DFT results

Crystal & Space group & Theory & Result \\
\hline
La3Rh7Zn2 & R-3m, rhombohedral & r²SCAN & plasma frequency ωp 1.99 eV; rms band velocity at the Fermi level 2.46 ×10⁵ m/s; ρ·λ 34.1 ×10⁻¹⁶ Ω m²; lowest plasma frequency ωp 1.20 eV; max. plasma freq. 2.29 eV; product of resistivity and electron mean free path along the most favourable axis 26.1 ×10⁻¹⁶ Ω m² \\
BaIrO4Sr & I4mm, tetragonal & r²SCAN & plasma frequency ωp 2.51 eV; rms band velocity at the Fermi level 3.38 ×10⁵ m/s; ρ·λ 27.8 ×10⁻¹⁶ Ω m²; lowest plasma frequency ωp 0.20 eV; max. plasma freq. 3.07 eV; product of resistivity and electron mean free path along the most favourable axis 18.6 ×10⁻¹⁶ Ω m² \\
Sr2TiMoO6 & Pmmm & r2SCAN+U & plasma frequency ωp 2.17 eV; rms band velocity at the Fermi level 5.87 ×10⁵ m/s; ρ·λ 61.3 ×10⁻¹⁶ Ω m²; lowest plasma frequency ωp 0.09 eV; max. plasma freq. 3.75 eV; product of resistivity and electron mean free path along the most favourable axis 20.6 ×10⁻¹⁶ Ω m² \\
IrTi & Amm2, orthorhombic & r²SCAN & plasma frequency ωp 3.85 eV; rms band velocity at the Fermi level 3.12 ×10⁵ m/s; ρ·λ 11.5 ×10⁻¹⁶ Ω m²; lowest plasma frequency ωp 3.26 eV; max. plasma freq. 4.23 eV; product of resistivity and electron mean free path along the most favourable axis 10.1 ×10⁻¹⁶ Ω m² \\
CuInNb2 & P4/mmm, tetragonal & r²SCAN & plasma frequency ωp 4.86 eV; rms band velocity at the Fermi level 4.24 ×10⁵ m/s; ρ·λ 9.68 ×10⁻¹⁶ Ω m²; lowest plasma frequency ωp 3.43 eV; max. plasma freq. 5.44 eV; product of resistivity and electron mean free path along the most favourable axis 7.91 ×10⁻¹⁶ Ω m² \\
AgLa2Zn3 & Fmmm, orthorhombic & r²SCAN & plasma frequency ωp 3.54 eV; rms band velocity at the Fermi level 3.80 ×10⁵ m/s; ρ·λ 16.5 ×10⁻¹⁶ Ω m²; lowest plasma frequency ωp 3.43 eV; max. plasma freq. 3.65 eV; product of resistivity and electron mean free path along the most favourable axis 14.2 ×10⁻¹⁶ Ω m² \\
In3O6Sn & R-3, rhombohedral & r²SCAN & plasma frequency ωp 3.58 eV; rms band velocity at the Fermi level 8.89 ×10⁵ m/s; ρ·λ 34.8 ×10⁻¹⁶ Ω m²; lowest plasma frequency ωp 3.51 eV; max. plasma freq. 3.62 eV; product of resistivity and electron mean free path along the most favourable axis 34.2 ×10⁻¹⁶ Ω m² \\
ordered W0.75Mo0.25 & Cmmm, orthorhombic & r²SCAN & plasma frequency ωp 7.38 eV; rms band velocity at the Fermi level 8.93 ×10⁵ m/s; ρ·λ 8.56 ×10⁻¹⁶ Ω m²; lowest plasma frequency ωp 7.11 eV; max. plasma freq. 7.67 eV; product of resistivity and electron mean free path along the most favourable axis 7.73 ×10⁻¹⁶ Ω m² \\
PdZnZr4 & I422, tetragonal & r²SCAN & plasma frequency ωp 3.18 eV; rms band velocity at the Fermi level 2.86 ×10⁵ m/s; ρ·λ 15.0 ×10⁻¹⁶ Ω m²; lowest plasma frequency ωp 2.88 eV; max. plasma freq. 3.70 eV; product of resistivity and electron mean free path along the most favourable axis 11.9 ×10⁻¹⁶ Ω m² \\
Cs2TlBi2 & C2/c & r2SCAN+rVV10 & plasma frequency ωp 1.74 eV; rms band velocity at the Fermi level 4.90 ×10⁵ m/s; ρ·λ 94.8 ×10⁻¹⁶ Ω m²; lowest plasma frequency ωp 1.12 eV; max. plasma freq. 2.44 eV; product of resistivity and electron mean free path along the most favourable axis 57.9 ×10⁻¹⁶ Ω m² \\
C2HfMo & R3m, rhombohedral & r²SCAN & plasma frequency ωp 0.92 eV; rms band velocity at the Fermi level 3.87 ×10⁵ m/s; ρ·λ 312 ×10⁻¹⁶ Ω m²; lowest plasma frequency ωp 0.30 eV; max. plasma freq. 1.11 eV; product of resistivity and electron mean free path along the most favourable axis 228 ×10⁻¹⁶ Ω m² \\
B6MoSc2 & P6/mmm, hexagonal & r²SCAN & plasma frequency ωp 3.63 eV; rms band velocity at the Fermi level 6.10 ×10⁵ m/s; ρ·λ 23.9 ×10⁻¹⁶ Ω m²; lowest plasma frequency ωp 3.43 eV; max. plasma freq. 3.73 eV; product of resistivity and electron mean free path along the most favourable axis 23.6 ×10⁻¹⁶ Ω m² \\
CrInZr2 & P4/mmm, tetragonal & r²SCAN & plasma frequency ωp 3.39 eV; rms band velocity at the Fermi level 3.45 ×10⁵ m/s; ρ·λ 16.3 ×10⁻¹⁶ Ω m²; lowest plasma frequency ωp 2.69 eV; max. plasma freq. 3.69 eV; product of resistivity and electron mean free path along the most favourable axis 13.1 ×10⁻¹⁶ Ω m² \\
FeNb6Pt & Pm-3, cubic & r²SCAN & plasma frequency ωp 2.48 eV; rms band velocity at the Fermi level 2.45 ×10⁵ m/s; ρ·λ 21.1 ×10⁻¹⁶ Ω m² \\
Al2MgY3 & P-3m1, trigonal & r²SCAN & plasma frequency ωp 2.70 eV; rms band velocity at the Fermi level 3.64 ×10⁵ m/s; ρ·λ 26.6 ×10⁻¹⁶ Ω m²; lowest plasma frequency ωp 2.59 eV; max. plasma freq. 2.92 eV; product of resistivity and electron mean free path along the most favourable axis 24.6 ×10⁻¹⁶ Ω m² \\
Al2GaMgSr & Imm2, orthorhombic & r²SCAN & plasma frequency ωp 4.28 eV; rms band velocity at the Fermi level 8.16 ×10⁵ m/s; ρ·λ 22.5 ×10⁻¹⁶ Ω m²; lowest plasma frequency ωp 3.01 eV; max. plasma freq. 5.01 eV; product of resistivity and electron mean free path along the most favourable axis 16.9 ×10⁻¹⁶ Ω m² \\
CuInRhZn & F-43m, cubic & r²SCAN & plasma frequency ωp 7.56 eV; rms band velocity at the Fermi level 9.13 ×10⁵ m/s; ρ·λ 8.08 ×10⁻¹⁶ Ω m² \\
BNbNi & C2/m, monoclinic & r²SCAN & plasma frequency ωp 3.93 eV; rms band velocity at the Fermi level 4.06 ×10⁵ m/s; ρ·λ 13.8 ×10⁻¹⁶ Ω m²; lowest plasma frequency ωp 3.33 eV; max. plasma freq. 4.25 eV; product of resistivity and electron mean free path along the most favourable axis 12.5 ×10⁻¹⁶ Ω m² \\
AcNiSi3 & I4mm & r²SCAN & plasma frequency ωp 4.71 eV; rms band velocity at the Fermi level 8.59 ×10⁵ m/s; ρ·λ 19.8 ×10⁻¹⁶ Ω m²; lowest plasma frequency ωp 2.38 eV; max. plasma freq. 5.51 eV; product of resistivity and electron mean free path along the most favourable axis 14.9 ×10⁻¹⁶ Ω m² \\
BaBi3In3 & R-3, rhombohedral & r2SCAN+rVV10 & plasma frequency ωp 3.08 eV; rms band velocity at the Fermi level 7.12 ×10⁵ m/s; ρ·λ 39.0 ×10⁻¹⁶ Ω m²; lowest plasma frequency ωp 0.80 eV; max. plasma freq. 3.73 eV; product of resistivity and electron mean free path along the most favourable axis 26.8 ×10⁻¹⁶ Ω m² \\
In9La11Ni4 & Cmmm, orthorhombic & r²SCAN & plasma frequency ωp 2.16 eV; rms band velocity at the Fermi level 2.82 ×10⁵ m/s; ρ·λ 33.0 ×10⁻¹⁶ Ω m²; lowest plasma frequency ωp 1.26 eV; max. plasma freq. 3.08 eV; product of resistivity and electron mean free path along the most favourable axis 16.9 ×10⁻¹⁶ Ω m² \\
MgNi3 & R-3m, rhombohedral & r²SCAN & plasma frequency ωp 4.18 eV; rms band velocity at the Fermi level 3.37 ×10⁵ m/s; ρ·λ 10.9 ×10⁻¹⁶ Ω m²; lowest plasma frequency ωp 3.88 eV; max. plasma freq. 4.33 eV; product of resistivity and electron mean free path along the most favourable axis 10.5 ×10⁻¹⁶ Ω m² \\
Th3P4-type Nd3S4 & - & r²SCAN & plasma frequency ωp 2.51 eV; rms band velocity at the Fermi level 2.78 ×10⁵ m/s; ρ·λ 22.8 ×10⁻¹⁶ Ω m² \\
CrFe2Pd6 & Fmmm, orthorhombic & r²SCAN & plasma frequency ωp 5.02 eV; rms band velocity at the Fermi level 4.67 ×10⁵ m/s; ρ·λ 11.9 ×10⁻¹⁶ Ω m²; lowest plasma frequency ωp 4.96 eV; max. plasma freq. 5.06 eV; product of resistivity and electron mean free path along the most favourable axis 11.1 ×10⁻¹⁶ Ω m² \\